[r²SCAN+rVV10] P₂Se₃ (space group P2₁/c): average volume of phosphorus atoms by Bader partitioning = 20.3 Å³, average volume of selenium atoms by Bader partitioning = 28.6 Å³
[r²SCAN+D4 with the gap of G0W0@r²SCAN, with independent particles] AlSiSe (space group R3̄m), gap: G0W0: largest principal refractive index in the long-wavelength limit = 2.69, E0 (Wemple-DiDomenico model) = 5.5 eV
[r²SCAN+rVV10] Cs₂NbSeS₂ (space group C2/m): me* at 17° from [101] = 1.0 m₀, me*[010] = 2.3 m₀, me* at 5° from [101̄] = 3.0 m₀
[r²SCAN+rVV10] C₆H₈BrNO (space group P2₁/c): 2p orbital population per C atom (occupied states) = 2.8, VBM-referenced center of mass of the occupied C 2p partial DOS = -4.81 eV, 1s orbital population per H atom (occupied states) = 0.6, VBM-referenced center of mass of the occupied H 1s partial DOS = -6.62 eV, 2p orbital population per O atom (occupied states) = 4.7, VBM-referenced center of mass of the occupied O 2p partial DOS = -5.12 eV
[DFT-r2SCAN] RbPb₂IO₆ (space group P2₁/c): average Rb Bader charge = 0.86 e, average Pb Bader charge = 1.42 e, average I Bader charge = 3.58 e, average O Bader charge = -1.21 e
[DFT-r2SCAN] Ni₆RhGa (space group C2/m): EFG tensor eigenvalue Vzz for Rh = 1.74 ×10²¹ V/m², EFG asymmetry (Rh) = 0.61, EFG tensor eigenvalue Vzz for Ga = -0.26 ×10²¹ V/m², EFG asymmetry (Ga) = 0.73, Ga quadrupolar coupling constant CQ (absolute value) = 1.07 MHz, highest Ga NQR frequency = 0.582 MHz
[r²SCAN+U] Sr₂Pb₂DyCu₃O₈ (space group P4/mmm) (remark: 4f levels left out): energy above the ground-state hull = 13 meV per atom, theoretical density = 7.77 g/cm³, total magnetic moment μ_tot excluding 4f electrons = 0.00 μB per formula unit, formation energy E_f calculated with spin–orbit coupling (SOC) = -1.971 eV atom⁻¹
[DFT-r2SCAN] Li₂RuO₃(001) slab (space group C2/m): E_vac − EF = 2.3 eV